- monoclinic cadmium pyrovanadate in #12: r²SCAN calculated density 4.71 g/cm3, energy above the convex hull of competing phases -41 meV/atom, crystal binding energy relative to isolated atoms 5.02 eV atom⁻¹
- rhombohedral RbMnF4 in #148: PBE calculated density 3.36 g/cm3, crystal binding energy relative to isolated atoms 4.17 eV atom⁻¹
- rhombohedral K2BaGe4 in #160: r²SCAN calculated density 3.63 g/cm3, energy above the convex hull of competing phases 64 meV/atom, crystal binding energy relative to isolated atoms 3.12 eV atom⁻¹
- tetragonal Li2CaMg2Cd5 in #123: PBEsol calculated density 5.40 g/cm3, density of states at the Fermi energy 0.34 per eV per atom
- ZrNi4Zn in F-43m: r²SCAN calculated density 8.60 g/cm3, energy above the convex hull of competing phases -21 meV/atom, crystal binding energy relative to isolated atoms 4.70 eV atom⁻¹, density of states at the Fermi energy 0.57 per eV per atom
- BaRhSn in P4/nmm: r²SCAN calculated density 6.82 g/cm3, crystal binding energy relative to isolated atoms 4.22 eV atom⁻¹, density of states at the Fermi energy 0.87 per eV per atom
- tetragonal caesium tetrachloroaluminate in #88: r2SCAN+rVV10 calculated density 2.57 g/cm3, energy above the convex hull of competing phases 29 meV/atom, crystal binding energy relative to isolated atoms 3.74 eV atom⁻¹
- orthorhombic ScZnAl in #63: r²SCAN calculated density 4.42 g/cm3, crystal binding energy relative to isolated atoms 3.50 eV atom⁻¹, density of states at the Fermi energy 0.69 per eV per atom
- AuSBr in P21/c: r2SCAN+D4 calculated density 6.49 g/cm3, energy above the convex hull of competing phases -5 meV/atom
- Ti2Cr2AlC3 in P63/mmc: r²SCAN calculated density 4.98 g/cm3, density of states at the Fermi energy 0.32 per eV per atom
- orthorhombic TaCo4P3 in #44: r²SCAN calculated density 8.84 g/cm3, energy above the convex hull of competing phases 183 meV/atom, crystal binding energy relative to isolated atoms 5.04 eV atom⁻¹, density of states at the Fermi energy 0.49 per eV per atom
- SrGe2Br6 in R3: optB88-vdW calculated density 3.94 g/cm3
- orthorhombic Cu2ZnGa2S5 in #21: r²SCAN calculated density 4.36 g/cm3, energy above the convex hull of competing phases 9 meV/atom, crystal binding energy relative to isolated atoms 3.73 eV atom⁻¹
- tetragonal calcium magnesium dioxide in #123: PBEsol calculated density 3.401 g/cm3, ⟨dNN⟩ 2.272 Å, mean nearest-neighbour (NN) distance of calcium for a coordination number of 6 2.274 Å, mean nearest-neighbour (NN) distance of magnesium for a coordination number of 6 2.274 Å
- half-Heusler TiIrSn: r²SCAN calculated density 10.14 g/cm3, crystal binding energy relative to isolated atoms 5.69 eV atom⁻¹, density of states at the Fermi energy 0.86 per eV per atom
- monoclinic NbReO4Cl4 in #8: r²SCAN calculated density 3.71 g/cm3, energy above the convex hull of competing phases -6 meV/atom, crystal binding energy relative to isolated atoms 4.75 eV atom⁻¹
- CaLuIr3Si in R-3m: r²SCAN calculated density 13.40 g/cm3, energy above the convex hull of competing phases 43 meV/atom, crystal binding energy relative to isolated atoms 6.28 eV atom⁻¹, density of states at the Fermi energy 0.42 per eV per atom
- hexagonal YAl3C3 in #194: r2SCAN+rVV10 calculated density 3.92 g/cm3, energy above the convex hull of competing phases -82 meV/atom, crystal binding energy relative to isolated atoms 5.98 eV atom⁻¹
- cubic Ni2MnIn in #225: r²SCAN calculated density 8.71 g/cm3, energy above the convex hull of competing phases 49 meV/atom, crystal binding energy relative to isolated atoms 3.94 eV atom⁻¹, density of states at the Fermi energy 0.83 per eV per atom
- hexagonal zirconium monotelluride in #194: r2SCAN+rVV10 calculated density 7.60 g/cm3, energy above the convex hull of competing phases 55 meV/atom, crystal binding energy relative to isolated atoms 5.26 eV atom⁻¹, density of states at the Fermi energy 0.33 per eV per atom
- orthorhombic Li5CrCl8 in #65: r²SCAN calculated density 2.32 g/cm3, energy above the convex hull of competing phases -3 meV/atom, crystal binding energy relative to isolated atoms 3.47 eV atom⁻¹
- rhombohedral RbKCeTeO6 in #146: r2SCAN+rVV10 calculated density 4.68 g/cm3, energy above the convex hull of competing phases 122 meV/atom, crystal binding energy relative to isolated atoms 4.74 eV atom⁻¹
- monoclinic silicon monoarsenide: r²SCAN calculated density 3.54 g/cm3, energy above the convex hull of competing phases -39 meV/atom, crystal binding energy relative to isolated atoms 3.89 eV atom⁻¹; vs experiment: density 3.76 g/cm³
- WO2F2 in Fmm2: r2SCAN+rVV10 calculated density 6.78 g/cm3, energy above the convex hull of competing phases -21 meV/atom, crystal binding energy relative to isolated atoms 5.82 eV atom⁻¹
- Ag3I2Cl in Cmcm: r2SCAN+rVV10 calculated density 6.54 g/cm3, energy above the convex hull of competing phases 21 meV/atom, crystal binding energy relative to isolated atoms 2.67 eV atom⁻¹
- hexagonal Pt3Cu2Ga in #193: PBEsol calculated density 15.68 g/cm3, density of states at the Fermi energy 0.56 per eV per atom
- tetragonal Zn3Te in #123: r2SCAN+rVV10 calculated density 6.52 g/cm3, crystal binding energy relative to isolated atoms 1.66 eV atom⁻¹, density of states at the Fermi energy 0.307 per eV per atom
- ScCo in Pm-3m: r²SCAN calculated density 5.58 g/cm3, energy above the convex hull of competing phases -77 meV/atom, crystal binding energy relative to isolated atoms 4.67 eV atom⁻¹, density of states at the Fermi energy 0.28 per eV per atom
- trigonal SrRhIO6 in #149: r2SCAN+rVV10 calculated density 5.50 g/cm3, crystal binding energy relative to isolated atoms 4.27 eV atom⁻¹
- trigonal ScAlBr6 in #149: r2SCAN+rVV10 calculated density 3.98 g/cm3, energy above the convex hull of competing phases 14 meV/atom, crystal binding energy relative to isolated atoms 3.69 eV atom⁻¹
- orthorhombic La2HfSeS4 in #26: r2SCAN+rVV10 calculated density 6.01 g/cm3, energy above the convex hull of competing phases 26 meV/atom, crystal binding energy relative to isolated atoms 6.01 eV atom⁻¹
- orthorhombic Nd4O4Se3 in #38: r2SCAN+rVV10 calculated density 6.68 g/cm3, energy above the convex hull of competing phases -22 meV/atom; vs experiment: density 6.86 g/cm³ (X-ray density)